First-principles data

With HSE06 + spin-orbit coupling, we obtain for electrons in SrInAsO (space group P63mc) a thermoelectric power at 600 K and a carrier density of 1e+18 cm⁻³ of -350 uV/K, a thermoelectric power at 600 K and a carrier density of 1e+19 cm⁻³ of -168 uV/K and a thermoelectric power at 600 K and a carrier density of 1e+20 cm⁻³ of -61 uV/K. With r2SCAN, we obtain for Sn4In2PdSr2 (space group I4/mmm) a reflectivity at 450 nm of 64 %, a reflectivity at 550 nm of 66 %, a reflectivity at 633 nm of 65 % and a reflectivity at 650 nm of 64 %. With r2SCAN and r2SCAN+rVV10, we obtain for β-AlCuCl4 (remark: signs depend on the cell's orientation) an electronic contribution to the Pockels coefficient r33 of 0.69 pm/V, an electronic contribution to the Pockels coefficient r23 of -0.38 pm/V, an electronic contribution to the Pockels coefficient r51 of -0.28 pm/V, an electronic contribution to the Pockels coefficient r13 of -0.28 pm/V and an electronic contribution to the Pockels coefficient r42 of -0.37 pm/V. With r2SCAN, we obtain for He interstitial migration in orthorhombic YF3 (q = 0) an Em along [0 1 0] of 0.59 eV and a three-dimensional diffusion barrier (upper limit) of 0.66 eV. With r2SCAN, we obtain for a neutral vacancy on the O sublattice in RhAlNa2O4 (space group C2/m) a change in net magnetic moment per vacancy of 0.00 μB. With r2SCAN, we obtain for the (20-21) surface plane of TaC (space group P63/mmc) a surface energy of 2.6 J/m2. When TaC (phase not stated) is measured, the mean surface energy is 1.29 J/m² (1373 K). Calculations on GaTiO3 (space group Pbam) with r2SCAN+U yield a net spin moment of 0.0 μB/atom. Calculations on a vacancy on the Te sublattice in ordered CdTe0.5Se0.5 (space group P-4m2) (under the most favorable growth conditions for the defect) with r2SCAN+rVV10 with HSE06 band edges (remark: further charges may be stable) yield a midgap formation energy of 1.41 eV. With r2SCAN, we obtain for Ca5Ge2As6 (space group Pbam) an average Bader charge of Ca of 1.43 e, an average Bader charge of Ge of 0.34 e and an average Bader charge of As of -1.31 e. With r2SCAN+rVV10, we obtain for ordered CdTe0.2S0.8 (space group P3m1) a ΔEf of -0.7 eV atom⁻¹. With r2SCAN, we obtain for rock-salt SnAs (space group Fm-3m) (remark: with spin-orbit coupling) a decomposition energy (negative if stable) of 33 meV atom⁻¹. Calculations on PuSrRbBr6 (space group P-31c) with r2SCAN+U yield a theoretical bandgap energy of 2.0 eV. Calculations on SnAlMn4C2 (space group P-6m2) with SevenNet-0 (machine-learned potential) (remark: not the ground state) yield a minimum optical phonon frequency ω_min at the Γ point (imaginary modes negative) of 51.86 1/cm. Calculations on a Se dopant on a P site complexed with a Sn dopant on an In site in InP with r2SCAN yield a binding energy Eb (energy released on pairing) for Se_{P}^{+} + Sn_{In}^{+} -> (Se_{P}-Sn_{In})^{2+} of -0.51 eV. Calculations on PdRuSi2 (space group Fm-3m) with HISS yield an atomic volume of 13 Å^3/atom. Calculations on the (100) surface plane of EuAl3B4O12 (space group C2) (outermost layer O, subsurface a half-occupied layer of O, AlB, a half-occupied layer of O and O, from the bulk band edges) with r2SCAN yield an E_vac − E_VBM of 6.8 eV. Calculations on LaSb2O6 (space group P-31m) with r2SCAN yield a number of 5p electrons per antimony atom in filled states of 1.1, a centroid of the occupied Sb 5p PDOS (EF = 0) of -7.89 eV, a number of 2p electrons per oxygen atom in filled states of 4.9 and a centroid of the occupied O 2p PDOS (EF = 0) of -5.89 eV. With PET-OMat-S (machine-learned potential), we obtain for SrLaPt2Ge6 (space group Amm2) a ΔEf of -0.7 eV atom⁻¹. Calculations on chrome carbide (001) (Pnma)/cadmium fluoride (111) (Fm-3m) with r2SCAN+rVV10 (remark: this method failed a lab check: work of separation) yield a W_sep of 1.56 J/m2. With TM, we obtain for TiAl3-type Pt3V (AFM, alternating (001) planes) a density of states N(E) averaged over approximately EF ± 0.4 eV of 0.911 states/eV per atom and a largest local magnetic moment (spin contribution) of 0.615 μB. Measurements on Pt3V (phase not stated) find an ordered moment of 1 μB (for V, 1.7 K, atomically ordered). Calculations on Dy4PdGa12 (space group Im-3m) with r2SCAN yield a ΔEf of -0.7 eV atom⁻¹. Calculations on Ga7Ag5Y (space group Imm2) with r2SCAN yield an absorption cross section per unit volume of a small sphere in water from 400 to 700 nm of 12 μm²/μm³ and an absorption cross section per unit volume of a small sphere in water from 700 to 1350 nm of 2.8 μm²/μm³. Calculations on TmMoO4F (space group P21/c) with r2SCAN yield an electron band mass of 4.10 m₀. With HSE06, we obtain for TaCuAgCsTe4 (space group Ama2) (temperature: 300) a κL along the highest-κL direction (BTE, HSE06, 300 K) of 0.35 W/m-K, a Tr(κL)/3 of the isotope-pure crystal at 300 K from the phonon Boltzmann equation with HSE06 of 0.23 W/m-K, a proportion of heat-carrying phonon scattering due to 4-phonon interactions at 300 K (Peierls-Boltzmann equation, HSE06 hybrid functional) of 26.7 %, a phonon mean-free-path at a normalised accumulated thermal conductivity of 0.5 at 300 K (Peierls–Boltzmann equation, HSE06) of 6.5 nm, a BTE-calculated a-axis lattice thermal conductivity κL at T = 300 K at the HSE06 level of 0.23 W/m-K and a κ_lat along the b axis at 300 K from the phonon Boltzmann equation in HSE06 of 0.13 W/m-K.